MgSe2O5 (magnesium diselenite) (Pbcn, No. 60), Mg_i by hybrid DFT (HSE06) (remark: further charges may be stable) → (2+/+) defect level above the top of the valence band 2.05 eV, (2+/+) defect level below the bottom of the conduction band 2.35 eV, (+/0) defect level above the top of the valence band 2.06 eV, (+/0) defect level below the bottom of the conduction band 2.34 eV
zinc metagermanate ilmenite, H_i by DD-RSH-CAM → (+/0) defect level above the top of the valence band 5.82 eV, (+/0) defect level below the bottom of the conduction band 0.02 eV
RbZn4(BO3)3 (P2/c, No. 13), Be_B, 2f site at (0.5, 0.65, 0.25) by r2SCAN with HSE06 band edges (remark: further charges may be stable) → (0/-) defect level above the top of the valence band 1.18 eV, (0/-) defect level below the bottom of the conduction band 3.59 eV
Lu5GaS9 (P-1, No. 2), S_Ga by r2SCAN with HSE06 band edges (remark: further charges may be stable) → (3+/+) defect level above the top of the valence band 0.29 eV, (3+/+) defect level below the bottom of the conduction band 2.47 eV, (0/-) defect level above the top of the valence band 1.44 eV, (0/-) defect level below the bottom of the conduction band 1.32 eV
Mg2Sn2As3P (C2), Li on Mg's site by DD-RSH-CAM → (0/-) defect level above the top of the valence band 0.04 eV, (0/-) defect level below the bottom of the conduction band 1.60 eV
4H-carborundum (P6_3mc, No. 186), Ge_Si–V_C by hybrid DFT (HSE06) → (-/2-) defect level above the top of the valence band 2.71 eV, (-/2-) defect level below the bottom of the conduction band 0.43 eV
rutile GeO2 (P42/mnm), As on Ge's site next to interstitial H by DFT (r2SCAN) → (2+/0) defect level above the top of the valence band 2.07 eV
Ca2Hf7O16 (R-3, No. 148), Al_Hf, on the 18f position with (x, y, z) = (0.0, 0.37, 0.89) by r2SCAN with HSE06 band edges → (0/-) defect level above the top of the valence band 1.21 eV, (0/-) defect level below the bottom of the conduction band 4.76 eV
Ca2SiB2O7 (P-42_1m, No. 113), P_Si by hybrid DFT (HSE06) (remark: further charges may be stable) → (+/-) defect level above the top of the valence band 5.48 eV, (+/-) defect level below the bottom of the conduction band 2.24 eV, (-/3-) defect level above the top of the valence band 6.87 eV, (-/3-) defect level below the bottom of the conduction band 0.85 eV
ordered BeTe0.75Se0.25 (P-4m2, No. 115), vanadium substituting for Be, 2g site at (0, 0.5, 0.61) by hybrid DFT (HSE06) → (+/0) defect level above the top of the valence band 0.38 eV, (+/0) defect level below the bottom of the conduction band 2.25 eV, (0/-) defect level above the top of the valence band 2.42 eV, (0/-) defect level below the bottom of the conduction band 0.20 eV
Ba3Sc4O9 (R-3m, No. 166), Fe_Sc, 6c position, (x, y, z) = (0, 0, 0.28) by hybrid DFT (HSE06) → (2+/+) defect level above the top of the valence band 0.49 eV, (2+/+) defect level below the bottom of the conduction band 4.47 eV, (+/0) defect level above the top of the valence band 0.58 eV, (+/0) defect level below the bottom of the conduction band 4.38 eV, (0/-) defect level above the top of the valence band 3.15 eV, (0/-) defect level below the bottom of the conduction band 1.80 eV
In2Ti2O7 (C2/m, No. 12), F_O, 2c position, (x, y, z) = (0, 0, 0.5) by r2SCAN with HSE06 band edges (remark: further charges may be stable) → (+/0) defect level above the top of the valence band 3.89 eV, (+/0) defect level below the bottom of the conduction band 0.98 eV
CdGaSbSe (R3m, No. 160), C_Sb by DD-RSH-CAM → (0/-) defect level above the top of the valence band 0.03 eV, (0/-) defect level below the bottom of the conduction band 1.11 eV
α-SSn (Pnma, No. 62), substitutional neodymium impurity at the tin site by r2SCAN+rVV10 with HSE06 band edges (remark: further charges may be stable; 4f levels left out) → (+/0) defect level above the top of the valence band 1.17 eV, (+/0) defect level below the bottom of the conduction band 0.00 eV
Ag3TaS4 (P-43m, No. 215), V_Ag by r2SCAN+rVV10 with HSE06 band edges → (0/-) defect level above the top of the valence band 0.30 eV, (0/-) defect level below the bottom of the conduction band 2.48 eV
Ba4SrO5 (I4/m), Li on Sr's site by hybrid DFT (HSE06) → (+/-) defect level above the top of the valence band 0.62 eV, (+/-) defect level below the bottom of the conduction band 2.87 eV
BaSe2 (barium diselenide) (C2/c, No. 15), As_Se by DD-RSH-CAM → (+/0) defect level above the top of the valence band 0.48 eV, (+/0) defect level below the bottom of the conduction band 1.52 eV, (0/-) defect level above the top of the valence band 1.48 eV, (0/-) defect level below the bottom of the conduction band 0.52 eV
α-quartz silicon dioxide, As_Si–V_O by DFT (r2SCAN) (remark: As_Si–v_O(+3) may not be converged; the host may rearrange around As_Si–v_O(+2); As_Si–v_O(+2) may not be converged; at or just beyond a band edge in HSE06) → (3+/2+) defect level above the top of the valence band -1.24 eV
MgB2C2 (Cmce), Li on Mg's site, site 8f at 0 0.22 0.49 by r2SCAN with HSE06 band edges → (0/-) defect level above the top of the valence band 0.06 eV, (0/-) defect level below the bottom of the conduction band 1.83 eV
zinc-blende AlP (F-43m), P vacancy by DD-RSH-CAM (remark: further charges may be stable) → (3+/+) defect level above the top of the valence band 0.62 eV, (3+/+) defect level below the bottom of the conduction band 1.88 eV, (+/0) defect level above the top of the valence band 1.98 eV, (+/0) defect level below the bottom of the conduction band 0.52 eV, (0/-) defect level above the top of the valence band 1.99 eV, (0/-) defect level below the bottom of the conduction band 0.51 eV
CdCN2 (R-3m), interstitial N by r2SCAN with HSE06 band edges → (+/0) defect level above the top of the valence band 0.21 eV, (+/0) defect level below the bottom of the conduction band 3.42 eV, (0/-) defect level above the top of the valence band 1.94 eV, (0/-) defect level below the bottom of the conduction band 1.69 eV, (-/2-) defect level above the top of the valence band 2.50 eV, (-/2-) defect level below the bottom of the conduction band 1.13 eV
zircon-type hafnium orthosilicate, La_Hf–Y_Hf by PBE0 → (0/-) defect level above the top of the valence band 0.88 eV, (-/2-) defect level above the top of the valence band 1.23 eV
a-Si36.36N18.18O45.45 (at.%), Bi_Si, avg. over sites by DFT (r2SCAN) (remark: the same calculation in HSE06 failed its lab check in oxides; a learned potential made the glass) → (+/0) defect level above the top of the valence band 0.03 eV, (0/-) defect level above the top of the valence band 0.95 eV, (-/2-) defect level above the top of the valence band 4.25 eV
a-Al50N50 (at.%), F_N, avg. over sites by hybrid DFT (HSE06) (remark: this method failed its lab check in oxides; a learned potential made the glass; the carrier often lies away from the defect) → (2+/+) defect level above the top of the valence band 2.48 eV, (2+/+) defect level below the bottom of the conduction band 1.04 eV, (+/0) defect level above the top of the valence band 2.18 eV, (+/0) defect level below the bottom of the conduction band 1.33 eV
orthorhombic AIS, V_S, Wyckoff position 4a (0.09, 0.13, 0.38) by r2SCAN with HSE06 band edges → (2+/0) defect level above the top of the valence band 0.54 eV, (2+/0) defect level below the bottom of the conduction band 1.07 eV
HfP2S6 (Fdd2, No. 43), V_P by r2SCAN+rVV10 with HSE06 band edges → (+/0) defect level above the top of the valence band 1.38 eV, (+/0) defect level below the bottom of the conduction band 1.87 eV, (0/-) defect level above the top of the valence band 1.71 eV, (0/-) defect level below the bottom of the conduction band 1.53 eV
HgBeTe2 (I-42d, No. 122), H_i by DD-RSH-CAM → (+/-) defect level above the top of the valence band 1.05 eV, (+/-) defect level below the bottom of the conduction band 1.08 eV
beta-Si3N4 (P63/m), Si on N's site next to Ti on Si's site by hybrid DFT (HSE06) (remark: some electrons of Si_N–Ti_Si(-3) may be the host's own) → (2-/3-) defect level above the top of the valence band 5.50 eV, (2-/3-) defect level below the bottom of the conduction band 0.27 eV
wurtzite beryllium telluride (P6_3mc, No. 186), Sb_Te by r2SCAN with HSE06 band edges → (0/-) defect level above the top of the valence band 0.24 eV, (0/-) defect level below the bottom of the conduction band 2.68 eV
diopside (calcium magnesium disilicate), Al_Mg by r2SCAN with HSE06 band edges (remark: further charges may be stable) → (+/-) defect level above the top of the valence band 5.96 eV, (+/-) defect level below the bottom of the conduction band 1.05 eV
amorphous Zr2Al2O7, interstitial B, mean over sites by hybrid DFT (HSE06) (remark: this method failed its lab check; a learned potential made the glass; the carrier often lies away from the defect) → (3+/2+) defect level above the top of the valence band 4.01 eV, (3+/2+) defect level below the bottom of the conduction band 1.27 eV
Ba2AgSb (Fm-3m), Se on Sb's site by DD-RSH-CAM → (+/0) defect level above the top of the valence band 0.34 eV, (+/0) defect level below the bottom of the conduction band 0.00 eV